DFT results

r2SCAN+U+rVV10 predicts that TlSrFe2Br8 in P1, #1 has an energy above the convex hull of 85 meV/atom, a D_calc of 4.30 g cm⁻³ and a formation energy E_f calculated with spin–orbit coupling (SOC) of -1.104 eV per atom. r²SCAN predicts that ordered LiBr0.8Cl0.2 in P3m1, #156 has a calculated smallest direct gap of 5.56 eV. r2SCAN+rVV10 predicts that FeGeAsO in P4/nmm has a 3d orbital population per Fe atom (occupied states) of 6.2, a Fe 3d-band center vs. EF (occupied states) of -4.06 eV, a 4s orbital population per Ge atom (occupied states) of 1.6, a Ge 4s-band center vs. EF (occupied states) of -8.70 eV, a 4p orbital population per Ge atom (occupied states) of 1.8 and a Ge 4p-band center vs. EF (occupied states) of -4.28 eV. HSE06+SOC gives electrons in Tl2PdSe2 in Pbam a (PF/τ)_max (300 K, abs(S) ≥ 100 μV/K) of 30 ×10¹⁰ W/(m K² s). r2SCAN+rVV10 with HSE06 band edges predicts that F vacancy in Sn5(BF4)F9 in P21/c (site 4e at 0.12 0.02 0.5, in the growth that favours it most) (remark: further charges may be stable) has an energy of defect formation with the Fermi level at the gap centre of 0.77 eV. r2SCAN+rVV10 shifted to the HSE06 gap predicts that C2F4 in P2_1/c, #14 has a direct optical absorption onset E_onset at 1 μm⁻¹ of 6.96 eV, a calculated onset energy in excess of the band gap Eg of 0.33 eV, a direct optical absorption onset E_onset at 10 μm⁻¹ of 7.07 eV, a direct optical absorption coefficient α at λ = 589 nm of 0.00 per μm and a photovoltaic efficiency limit of a 0.5 μm film from direct optical transitions of 0.0 %. r²SCAN predicts that Pd2Sb in Cmc21 has an elastic constant C11 of 138 GPa, an elastic constant C12 of 118 GPa, an elastic constant C13 of 119 GPa, an elastic constant C22 of 216 GPa, an elastic constant C23 of 117 GPa and an elastic constant C33 of 225 GPa. r2SCAN+rVV10 predicts that PdHg(111) [P4/mmm] deposited on WB(112) [I4_1/amd] has a work of separation (WoS) of 2.80 J/m2, a d_min (film–substrate) of 2.17 Å and a work function difference (PdHg minus WB) of -0.31 eV.